Calculations on Ba$_{3}$PtS$_{2}$ (Immm) with r²SCAN+rVV10 yield an enthalpy of formation of -1.85 eV per atom.